Computed values

infinite-layer CuCaO2, substitutional Rh impurity at the Cu site, on 1 of 8 sublattice sites
functional: SOGGA
remark: doubtful: it includes the strain energy of another functional's geometry
substitution energy: 0.95 eV